First-principles data

triclinic Cd₄S₂TeSe (P1) was studied in Stillinger-Weber (force field), where its volume of the conventional unit cell equals 442.3 Å³ and its number of atoms in the cell equals 16. orthorhombic ScAuGa (Imm2) was studied in DFT-PBEsol, where its volume of the unit cell equals 216.2 Å³ and its number of formula units Z equals 4. rhombohedral tin monophosphide (R3m) was studied in rev-vdW-DF2, where its volume of the unit cell (hexagonal axes) equals 317.6 Å³ and its number of formula units Z equals 6. orthorhombic Al₂Ga₂As₃Sb (Pmm2) was studied in PET-MAD-S 1.6 (machine-learned potential), where its cell volume equals 194.8 Å³, its number of formula units Z equals 1 and its volume per atom equals 24.36 Å³.